| Crystal | Space group | Functional | Calculated min. direct gap [eV] | Calculated Eg (with SOC) [eV] |
|---|---|---|---|---|
| FeLuTeO6 | P-31c | DFT-HSE06 | 3.94 | 3.88 |